Computed values

Task: estimate the r²SCAN and HSE06 result for YCrS$_{3}$ (Pnma, orthorhombic).
Answer: optical dielectric constant 8.48, ionic contribution to the dielectric constant 8.98, RI 2.91, linear birefringence 0.123, below-gap reflectance 0.239 and electronic part of the polarisability (α$_{el}$) 16.2 Å³ per formula unit

Q: What does HSE06 hybrid DFT give for BiMg2VO6 (Cmcm)?
A: The optical dielectric constant is 3.58, the RI is 1.89, the linear birefringence is 0.144, the below-gap reflectance is 0.095 and the electronic part of the polarisability (α$_{el}$) is 14.6 Å³ per formula unit.

Task: estimate the r2SCAN meta-GGA result for AgCu2PS4 (Pmn21).
Answer: optical dielectric constant 7.81, min. optical phonon freq. (Γ point) 38 cm^-1, highest zone-centre phonon wavenumber with the longitudinal-optical (LO) correction 518 cm^-1 and mean polar phonon frequency 129 cm^-1

Task: estimate the r²SCAN+U and HSE06 result for YBiNi$_{2}$O$_{6}$ (R3, rhombohedral).
Answer: optical dielectric constant 4.85, ionic contribution to the dielectric constant 7.60, RI 2.20, linear birefringence 0.081, below-gap reflectance 0.141 and electronic part of the polarisability (α$_{el}$) 16.1 Å³ per formula unit

Task: estimate the HSE06 hybrid DFT result for TaSbO$_{4}$ (Pnna, orthorhombic).
Answer: optical dielectric constant 4.94, RI 2.22, linear birefringence 0.106, below-gap reflectance 0.144 and electronic part of the polarisability (α$_{el}$) 11.1 Å³ per formula unit
Experiment gives TaSbO4 (stibiotantalite, Pna21) a refractive index of 2.46 (single crystal, at 589 nm, greatest principal value) and a size of the birefringence of 0.08 (single crystal, at 589 nm).

Task: estimate the r2SCAN meta-GGA result for Cu$_{2}$ZrSeS$_{2}$ (C2/m, monoclinic).
Answer: optical dielectric constant 9.44, ionic contribution to the dielectric constant 5.19, RI 3.07, linear birefringence 0.512, below-gap reflectance 0.259 and electronic part of the polarisability (α$_{el}$) 21.3 Å³ per formula unit

Task: estimate the r²SCANh result for TiPoO$_{4}$ (P2/c, monoclinic).
Answer: optical dielectric constant 6.64, min. optical phonon freq. (Γ point) 46 cm^-1 and highest zone-centre phonon wavenumber with the longitudinal-optical (LO) correction 747 cm^-1

Task: estimate the r2SCAN meta-GGA result for Zn$_{2}$GaTaN$_{4}$ (Pmn2$_{1}$, orthorhombic).
Answer: optical dielectric constant 5.99, ionic contribution to the dielectric constant 5.33, RI 2.45, linear birefringence 0.091, below-gap reflectance 0.176 and electronic part of the polarisability (α$_{el}$) 14.6 Å³ per formula unit